Computed values

[evGW0] BaGaSbO [Pmn21]: computed Eg = 1.93 eV
[PBEsol] LiIrIn₂ [Fm3̄m, #225] (remark: without LO-TO splitting): top zone-centre optical mode = 329 cm^-1
[r2SCAN] Mn2Th4P3N4 [I4/mmm]: D_calc = 8.00 g/cm³, E_coh = 6.11 eV per atom, DOS at EF = 0.34 per eV per atom
[r2SCAN+rVV10] Cu₂TlSb₂ [I4/mmm, #139]: D_calc = 8.52 g/cm³, E_coh = 3.19 eV per atom, DOS at EF = 0.30 per eV per atom
[HSE06] K₅BiO₅ [Cm, #8]: computed Eg = 2.56 eV
[r2SCAN] Cs2AgGeCl5 [Ima2]: ε∞ (r2SCAN) = 3.07
[r2SCAN] KBiIr₂O₆ [R3̄, #148]: E_f = -1.10 eV per atom
[HSE06] CsKHgCl₄ [Ama2, #40]: computed Eg = 4.47 eV
[LDA] ordered Ge₀.₇₅Si₀.₂₅ [P3m1, #156], neutral germanium-site vacancy (V_Ge) (site 6 of 9), 48-atom cell: largest local magnetic moment (spin contribution) = 0.000 μB
[r2SCAN+U] Mn₅F₁₂ [R3̄, #148] (remark: the magnetic order is undecided): total magnetic moment per atom = 0.18 μB per atom
[r2SCAN] Zn₃SiO₅ [C2, #5]: computed Eg = 2.54 eV
[HSE06] Li₄CaN₂ [I4₁/amd, #141]: computed smallest direct gap = 2.44 eV
[r2SCAN+U] BaCoO₃ (barium cobaltate) [Cmc2₁, #36]: total magnetic moment per atom = 0.00 μB per atom
[LDA] CrB-type NbB [Cmcm]: computed Eg = 0.00 eV; vs expt.: band gap = 0 eV (B_f, a metal, no gap)
[PBE] Eu₃Ga₈ [Immm, #71]: D_calc = 6.85 g/cm³, E_compound − E_competing phases = 2 meV per atom, E_coh = 2.95 eV per atom, DOS at EF = 0.74 per eV per atom
[r2SCAN+rVV10] Ca₃BiO₃I₃ [P2₁/m, #11]: total magnetic moment per atom = 0.00 μB per atom